First-principles data

Task: estimate the r2SCAN result for magnesium hydride (#129).
Answer: net magnetic moment per formula unit 0.00 μB